formula, symmetry, theory, result
omega-phase titanium, -, GFN1-xTB (tight binding), unit cell volume (3 atoms) 54.78 Å³
Sn2Ge2SSe3, Pm, rVV10, volume of the unit cell (16 atoms) 419.6 Å³
rhombohedral GeSbSe3, No. 148, SevenNet-0+D3(BJ) (machine-learned potential), "cell volume (hexagonal axes, Z = 6) 771.3 Å³"
phosphammite (N2H9PO4), -, r2SCAN+rVV10, volume of the conventional unit cell (Z = 4) 516.5 Å³
trigonal AlCo3Mn5Nb3, No. 156, PET-OMat-S (machine-learned potential), unit cell volume 153.4 Å³; number of atoms in the cell 12; volume per atom 12.78 Å³
tetragonal Pd5Mn3, No. 123, r²SCAN, volume of the unit cell 118.1 Å³; number of atoms in the cell 8
Hf3TiCN3, Pmmm, GGA-PBEsol, unit cell volume (8 atoms) 89.36 Å³
orthorhombic MoWSe4, No. 51, PET-OMAD-S+D3(BJ) (machine-learned potential), unit cell volume 224.9 Å³; number of formula units Z 2; volume per atom 18.74 Å³
orthorhombic AlTi2, No. 65, r²SCAN, conventional cell volume 199.8 Å³; number of formula units Z 4
rhombohedral cesium germanium triiodide (CsGeI3), No. 160, r²SCAN, volume of the unit cell (hexagonal axes) 669.8 Å³; number of formula units Z 3; volume per atom 44.65 Å³
tetragonal Pb4C3Ge, No. 115, PET-OMAD-S (machine-learned potential), unit cell volume 169.5 Å³; number of atoms in the cell 8
tetragonal PdMg, No. 123, r²SCAN, volume of the unit cell 31.34 Å³; number of atoms in the cell 2
rhombohedral Sr2Na2NI3, No. 166, r²SCAN, cell volume (hexagonal axes) 707.3 Å³; number of atoms in the cell 24; volume per atom 29.47 Å³
rhombohedral Al3In4P6Sb, No. 160, r2SCAN+rVV10, "volume of the conventional unit cell (hexagonal axes, Z = 3) 1027 Å³"
hexagonal Ag3Ti, No. 194, r²SCAN, volume of the unit cell (Z = 2) 138.2 Å³
MnPt, P4/mmm, r²SCAN, unit cell volume 29.38 Å³; number of atoms in the cell 2